{"formula": "HfNb3Al2C2", "sg": "P3m1", "xc": "DFT-r2SCAN", "stiffness matrix element C11 [GPa]": 327, "stiffness matrix element C12 [GPa]": 91.1, "stiffness matrix element C13 [GPa]": 110, "stiffness matrix element C33 [GPa]": 300, "stiffness matrix element C44 [GPa]": 138, "stiffness matrix element C14 [GPa]": 1.2}
{"formula": "BaCu6Te6S", "sg": "P2", "xc": "DFT-r2SCAN", "stiffness matrix element C44 [GPa]": 28.9, "stiffness matrix element C55 [GPa]": 33.6, "stiffness matrix element C66 [GPa]": 29.4, "stiffness matrix element C15 [GPa]": 1.0, "stiffness matrix element C25 [GPa]": -1.0, "stiffness matrix element C35 [GPa]": 2.8}
{"formula": "Ag2Au", "sg": "Immm", "xc": "DFT-r2SCAN", "stiffness matrix element C44 [GPa]": 42.7, "stiffness matrix element C55 [GPa]": 15.3, "stiffness matrix element C66 [GPa]": 41.4}
{"formula": "MgZnS2", "sg": "Pmc21", "xc": "DFT-r2SCAN", "stiffness matrix element C44 [GPa]": 24.2, "stiffness matrix element C55 [GPa]": 21.8, "stiffness matrix element C66 [GPa]": 23.3}
{"formula": "K2Nb3Br9", "sg": "C2/m", "xc": "r2SCAN+rVV10", "remark": "elastically unstable", "stiffness matrix element C11 [GPa]": 29.6, "stiffness matrix element C12 [GPa]": 22.5, "stiffness matrix element C13 [GPa]": 9.2, "stiffness matrix element C22 [GPa]": 26.6, "stiffness matrix element C23 [GPa]": 4.7, "stiffness matrix element C33 [GPa]": 35.0}
{"formula": "K2HgSnSe4", "sg": "I-42m", "xc": "r2SCAN+rVV10", "stiffness matrix element C11 [GPa]": 44.4, "stiffness matrix element C12 [GPa]": 14.6, "stiffness matrix element C13 [GPa]": 11.7, "stiffness matrix element C33 [GPa]": 71.4, "stiffness matrix element C44 [GPa]": 12.2, "stiffness matrix element C66 [GPa]": 13.8}
{"formula": "Y6Si2C", "sg": "P21/c", "xc": "DFT-r2SCAN", "stiffness matrix element C44 [GPa]": 59.9, "stiffness matrix element C55 [GPa]": 41.3, "stiffness matrix element C66 [GPa]": 41.6, "stiffness matrix element C15 [GPa]": -3.3, "stiffness matrix element C25 [GPa]": 1.9, "stiffness matrix element C35 [GPa]": -2.1}
{"formula": "RbZn13", "sg": "Fm-3c", "xc": "DFT-r2SCAN", "stiffness matrix element C11 [GPa]": 168, "stiffness matrix element C12 [GPa]": 28.8, "stiffness matrix element C44 [GPa]": 55.4}
{"formula": "Ba2InBiO", "sg": "P21/m", "xc": "r2SCAN+rVV10", "stiffness matrix element C11 [GPa]": 57.0, "stiffness matrix element C12 [GPa]": 16.9, "stiffness matrix element C13 [GPa]": 19.3, "stiffness matrix element C22 [GPa]": 72.0, "stiffness matrix element C23 [GPa]": 33.4, "stiffness matrix element C33 [GPa]": 48.5}
{"formula": "TiAs2O7", "sg": "P21/c", "xc": "DFT-r2SCAN", "stiffness matrix element C11 [GPa]": 92.5, "stiffness matrix element C12 [GPa]": 25.1, "stiffness matrix element C13 [GPa]": -17.1, "stiffness matrix element C22 [GPa]": 65.5, "stiffness matrix element C23 [GPa]": 10.7, "stiffness matrix element C33 [GPa]": 88.8}
{"formula": "Ca2Ni5Ga4", "sg": "Fmmm", "xc": "DFT-r2SCAN", "stiffness matrix element C11 [GPa]": 173, "stiffness matrix element C12 [GPa]": 59.7, "stiffness matrix element C13 [GPa]": 93.0, "stiffness matrix element C22 [GPa]": 123, "stiffness matrix element C23 [GPa]": 73.2, "stiffness matrix element C33 [GPa]": 181}
{"formula": "Ag2In2SiSe6", "sg": "Cc", "xc": "r2SCAN+rVV10", "stiffness matrix element C11 [GPa]": 63.9, "stiffness matrix element C12 [GPa]": 28.6, "stiffness matrix element C13 [GPa]": 20.2, "stiffness matrix element C22 [GPa]": 52.2, "stiffness matrix element C23 [GPa]": 26.3, "stiffness matrix element C33 [GPa]": 63.0}
{"formula": "ordered Ta0.5Nb0.5WB2", "sg": "Pmm2", "xc": "DFT-r2SCAN", "stiffness matrix element C11 [GPa]": 585, "stiffness matrix element C12 [GPa]": 200, "stiffness matrix element C13 [GPa]": 194, "stiffness matrix element C22 [GPa]": 540, "stiffness matrix element C23 [GPa]": 211, "stiffness matrix element C33 [GPa]": 569}
{"formula": "GaPO3S", "sg": "P1", "xc": "DFT-r2SCAN", "stiffness matrix element C45 [GPa]": 4.0, "stiffness matrix element C46 [GPa]": -1.3, "stiffness matrix element C56 [GPa]": 7.4}
{"formula": "CaLaFeCrO6", "sg": "Pc", "xc": "r2SCAN+U and HSE06", "stiffness matrix element C44 [GPa]": 107, "stiffness matrix element C55 [GPa]": 97.7, "stiffness matrix element C66 [GPa]": 83.8, "stiffness matrix element C15 [GPa]": -1.0, "stiffness matrix element C25 [GPa]": 0.5, "stiffness matrix element C35 [GPa]": -1.8}
{"formula": "CrMn3Pd12", "sg": "P4/mmm", "xc": "DFT-r2SCAN", "stiffness matrix element C11 [GPa]": 201, "stiffness matrix element C12 [GPa]": 144, "stiffness matrix element C13 [GPa]": 144, "stiffness matrix element C33 [GPa]": 200, "stiffness matrix element C44 [GPa]": 85.1, "stiffness matrix element C66 [GPa]": 85.2}
{"formula": "FeRu6Al5", "sg": "Immm", "xc": "DFT-r2SCAN", "stiffness matrix element C44 [GPa]": 147, "stiffness matrix element C55 [GPa]": 101, "stiffness matrix element C66 [GPa]": 145}
{"formula": "CuFeF5", "sg": "P-1", "xc": "r2SCAN+U", "stiffness matrix element C24 [GPa]": -4.2, "stiffness matrix element C25 [GPa]": -1.8, "stiffness matrix element C26 [GPa]": -15.4, "stiffness matrix element C34 [GPa]": -6.2, "stiffness matrix element C35 [GPa]": -27.0, "stiffness matrix element C36 [GPa]": -2.3}
{"formula": "Nb(PF6)F4", "sg": "P-1", "xc": "r2SCAN+rVV10", "stiffness matrix element C44 [GPa]": 6.8, "stiffness matrix element C55 [GPa]": 5.2, "stiffness matrix element C66 [GPa]": 5.9, "stiffness matrix element C14 [GPa]": 2.6, "stiffness matrix element C15 [GPa]": -0.7, "stiffness matrix element C16 [GPa]": -1.4}
{"formula": "SrLa2In3", "sg": "P4/mmm", "xc": "DFT-r2SCAN", "stiffness matrix element C11 [GPa]": 53.9, "stiffness matrix element C12 [GPa]": 37.2, "stiffness matrix element C13 [GPa]": 35.3, "stiffness matrix element C33 [GPa]": 57.3, "stiffness matrix element C44 [GPa]": 31.5, "stiffness matrix element C66 [GPa]": 38.4}
{"formula": "Ca2ZnGa3Al4", "sg": "P-4m2", "xc": "DFT-r2SCAN", "stiffness matrix element C11 [GPa]": 96.3, "stiffness matrix element C12 [GPa]": 59.2, "stiffness matrix element C13 [GPa]": 31.2, "stiffness matrix element C33 [GPa]": 152, "stiffness matrix element C44 [GPa]": 31.5, "stiffness matrix element C66 [GPa]": 33.9}
{"formula": "ThAl4C4", "sg": "I4/m", "xc": "DFT-r2SCAN", "stiffness matrix element C16 [GPa]": -15.3}
{"formula": "Ca2Cu2Zn3", "sg": "C2/m", "xc": "DFT-r2SCAN", "stiffness matrix element C44 [GPa]": 54.5, "stiffness matrix element C55 [GPa]": 24.9, "stiffness matrix element C66 [GPa]": 24.2, "stiffness matrix element C15 [GPa]": -4.5, "stiffness matrix element C25 [GPa]": 6.8, "stiffness matrix element C35 [GPa]": 11.7}
{"formula": "IrGaSn3", "sg": "C2/m", "xc": "DFT-r2SCAN", "stiffness matrix element C46 [GPa]": -1.3}
{"formula": "Cu11Sb3", "sg": "Amm2", "xc": "DFT-r2SCAN", "stiffness matrix element C44 [GPa]": 27.8, "stiffness matrix element C55 [GPa]": 53.3, "stiffness matrix element C66 [GPa]": 53.4}
{"formula": "ScZr2NiCu2In3", "sg": "Amm2", "xc": "DFT-r2SCAN", "stiffness matrix element C44 [GPa]": 68.0, "stiffness matrix element C55 [GPa]": 95.0, "stiffness matrix element C66 [GPa]": 94.0}
{"formula": "TiFe2B4", "sg": "Immm", "xc": "DFT-r2SCAN", "stiffness matrix element C44 [GPa]": 188, "stiffness matrix element C55 [GPa]": 190, "stiffness matrix element C66 [GPa]": 197}
{"formula": "La2FeCuC", "sg": "P4/mmm", "xc": "DFT-r2SCAN", "stiffness matrix element C11 [GPa]": 161, "stiffness matrix element C12 [GPa]": 40.0, "stiffness matrix element C13 [GPa]": 23.4, "stiffness matrix element C33 [GPa]": 215, "stiffness matrix element C44 [GPa]": 22.0, "stiffness matrix element C66 [GPa]": 27.1}
{"formula": "SrBi5O9", "sg": "P1", "xc": "r2SCAN+rVV10", "stiffness matrix element C24 [GPa]": -10.3, "stiffness matrix element C25 [GPa]": 5.5, "stiffness matrix element C26 [GPa]": -3.1, "stiffness matrix element C34 [GPa]": -0.6, "stiffness matrix element C35 [GPa]": 8.1, "stiffness matrix element C36 [GPa]": -1.9}
{"formula": "CaYSi2", "sg": "Amm2", "xc": "DFT-r2SCAN", "stiffness matrix element C44 [GPa]": 50.8, "stiffness matrix element C55 [GPa]": 43.0, "stiffness matrix element C66 [GPa]": 72.5}
{"formula": "ordered CdTe0.75S0.25", "sg": "Pmn21", "xc": "r2SCAN+rVV10 and r2SCAN", "stiffness matrix element C11 [GPa]": 65.9, "stiffness matrix element C12 [GPa]": 39.9, "stiffness matrix element C13 [GPa]": 33.5, "stiffness matrix element C22 [GPa]": 65.5, "stiffness matrix element C23 [GPa]": 33.0, "stiffness matrix element C33 [GPa]": 77.9}
{"formula": "Cs2NiP2S6", "sg": "P21/c", "xc": "r2SCAN+rVV10", "stiffness matrix element C44 [GPa]": 10.0, "stiffness matrix element C55 [GPa]": 6.9, "stiffness matrix element C66 [GPa]": 10.6, "stiffness matrix element C15 [GPa]": -4.8, "stiffness matrix element C25 [GPa]": 0.0, "stiffness matrix element C35 [GPa]": 0.6}